DFT results

## hexagonal Pd2Si
r2SCAN + SOC results
remark: The undoped crystal's own electrons and holes change the coefficient by 10 μV/K or more up to 10²¹ per cm³ at 300 K, up to 10²¹ at 600 K and up to 10²¹ at 900 K, and the second set's often at heavier doping and lower temperature too. Those values hang on the overlap, and on giving electrons and holes the same relaxation time. HSE06 gives these bands no gap
intrinsic carrier concentration at 300 K: 2.4e+21 cm⁻³
intrinsic carrier concentration at 600 K: 2.4e+21 cm⁻³
intrinsic carrier concentration at 900 K: 2.5e+21 cm⁻³

## Ba2YGeS5 (Cmc2_1)
r2SCAN + SOC results
remark: The undoped crystal's own electrons and holes change the coefficient by 10 μV/K or more up to 10²¹ per cm³ at 300 K, up to 10²¹ at 600 K and up to 10²¹ at 900 K, and the second set's often at heavier doping and lower temperature too. Those values, of which some even have their sign reversed, hang on the overlap, and on giving electrons and holes the same relaxation time. r2SCAN can close a real gap. HSE06 gives these bands no gap
intrinsic carrier concentration at 300 K: 2.1e+21 cm⁻³
intrinsic carrier concentration at 600 K: 2.1e+21 cm⁻³
intrinsic carrier concentration at 900 K: 2.1e+21 cm⁻³

## FeB-type HfSi (Pnma)
HSE06 + SOC results
intrinsic carrier concentration at 300 K: 4e+20 cm⁻³
intrinsic carrier concentration at 600 K: 4.7e+20 cm⁻³
intrinsic carrier concentration at 900 K: 5.8e+20 cm⁻³

## CdGaAsS (R3m)
HSE06 + SOC results
intrinsic carrier concentration at 900 K: 3.6e+15 cm⁻³